r2SCAN+U run on InCr(BF₄)F₂ [P1] finished: CV,m at 50 K = 64.8 J/(mol K), CV,m at 100 K = 104.4 J/(mol K), CV,m at 200 K = 148.5 J/(mol K), CV,m at 298 K = 173.7 J/(mol K), CV,m at 600 K = 205.2 J/(mol K), CV,m at 1000 K = 216.9 J/(mol K)
DFT (r2SCAN) run on rubidium chlorate (RbClO3) [R3m] finished: CV,m at 50 K = 40.5 J/(mol K), CV,m at 100 K = 63.5 J/(mol K), CV,m at 200 K = 81.5 J/(mol K), CV,m at 298 K = 93.5 J/(mol K), CV,m at 600 K = 112.5 J/(mol K), CV,m at 1000 K = 120.0 J/(mol K); vs lab value: heat capacity 103.2 J/(mol K) (298 K)
DFT (r2SCAN) run on Nd₃FeGaS₇ [P6₃] finished: CV,m at 50 K = 79 J/(mol K), CV,m at 100 K = 172 J/(mol K), CV,m at 200 K = 251 J/(mol K), CV,m at 298 K = 276 J/(mol K), CV,m at 600 K = 293 J/(mol K), CV,m at 1000 K = 298 J/(mol K)
DFT (r2SCAN) run on Cu₂ZnSiTe₃S [Cm] finished: CV,m at 50 K = 71.2 J/(mol K), CV,m at 100 K = 130.4 J/(mol K), CV,m at 200 K = 173.6 J/(mol K), CV,m at 298 K = 186.4 J/(mol K), CV,m at 600 K = 196.0 J/(mol K), CV,m at 1000 K = 198.4 J/(mol K)
r2SCAN+rVV10 run on Cs₃OCl [Pnma] finished: CV,m at 50 K = 73.5 J/(mol K), CV,m at 100 K = 102.5 J/(mol K), CV,m at 200 K = 117.5 J/(mol K), CV,m at 298 K = 121.5 J/(mol K), CV,m at 600 K = 124.0 J/(mol K), CV,m at 1000 K = 124.5 J/(mol K)
r2SCAN+rVV10 run on KPb2Br5 [I4/mcm] finished: CV,m at 50 K = 128.8 J/(mol K), CV,m at 100 K = 176.0 J/(mol K), CV,m at 200 K = 192.8 J/(mol K), CV,m at 298 K = 196.8 J/(mol K), CV,m at 600 K = 199.2 J/(mol K), CV,m at 1000 K = 199.2 J/(mol K)
DFT (r2SCAN) run on MnGaSn [I4/mmm] finished: CV,m at 50 K = 28.2 J/(mol K), CV,m at 100 K = 54.6 J/(mol K), CV,m at 200 K = 68.7 J/(mol K), CV,m at 298 K = 72.0 J/(mol K), CV,m at 600 K = 74.1 J/(mol K), CV,m at 1000 K = 74.7 J/(mol K)
r2SCAN+U run on GdTi2O5 [Pbam] finished: CV,m at 50 K = 20.8 J/(mol K), CV,m at 100 K = 60.0 J/(mol K), CV,m at 200 K = 120.0 J/(mol K), CV,m at 298 K = 152.8 J/(mol K), CV,m at 600 K = 184.8 J/(mol K), CV,m at 1000 K = 194.4 J/(mol K)